Simulation summary

1. Sr₃BO₃P (space group P6₃/mmc): Boltzmann equation in r2SCAN+rVV10 proportion of κ_lat due to interband phonon tunnelling at 300 K (r2SCAN with vdW interactions) 5.21 %, max-to-min anisotropy ratio of the phonon thermal conductivity at 300 K from r²SCAN BTE calculations 1.09, 300 K lattice thermal conductivity (LTC) in the lowest-κ direction from r2SCAN Boltzmann transport calculations 3.18 W/m·K, mean relative phonon linewidth at 300 K (dispersion-corrected r2SCAN) 2.0 %, Tr(κL)/3 at 300 K from DFT (r2SCAN) and the Boltzmann transport equation 3.38 W/m·K